Computed values

Compound & Space group & Case & Functional & Remark & Result \\
\hline
CuInSeS & Cc, monoclinic & negative charge carriers (e⁻) & HSE06 with spin–orbit coupling & - & thermoelectric power (TEP) at 600 K with doping of 1e+18 per cubic centimetre -318 μV/K; thermoelectric power (TEP) at 600 K with doping of 1e+19 per cubic centimetre -143 μV/K; thermoelectric power (TEP) at 600 K with doping of 1e+20 per cubic centimetre -47 μV/K \\
Hf2(CN2)N2 & P-3m1 & (01-11) surface & r2SCAN+rVV10 & - & surface energy γ 1.22 J m⁻² \\
Fr$_{4}$Mg$_{2}$SeS$_{3}$ & Cm, monoclinic & - & MS-PBEl & - & atomic volume 37.8 Å³ per atom \\
RbTlBr$_{2}$Cl & I4/mcm, tetragonal & - & HSE06 & - & theoretical band gap with SOC 0.00 eV \\
Au$_{2}$SeS & Cm, monoclinic & - & r2SCAN+rVV10 & - & average on-site harmonic force constant for gold 166 N/m; average on-site harmonic force constant for selenium 165 N/m; average on-site harmonic force constant for sulfur 165 N/m \\
erbium nickel phosphide (Er$_{2}$Ni$_{12}$P$_{7}$) & P$\bar{6}$, hexagonal & - & r2SCAN & - & atomic volume 12.1 Å³ per atom \\
Y$_{4}$Si$_{2}$O$_{7}$S$_{3}$ & I4$_{1}$/amd, tetragonal & Y vacancy, site 16h at 0 0.01 0.34, in the growth that favours it most & r2SCAN with HSE06 band edges & further charges may be stable & defect formation energy at the valence band maximum (q = +1) 2.09 eV; defect formation energy at the valence band maximum (q = -1) 3.80 eV; defect formation energy at the valence band maximum (q = -2) 4.29 eV; defect formation energy at the valence band maximum (q = -3) 5.43 eV \\
MoSSe on ZrSe2 & - & - & HSE06 with r2SCAN's spin-orbit shift & - & theoretical band gap E$_{g}$ of ZrSe$_{2}$ 1.08 eV; theoretical band gap E$_{g}$ of MoSSe 1.94 eV \\